Calculated properties

C14H20N2O10 (P-1) by hybrid DFT (HSE06) => theoretical VBM–CBM gap 3.73 eV